[DFT-PBEsol] FeCoPt2 (space group P4/mmm): orbital moment of the most magnetic element = 0.065 μB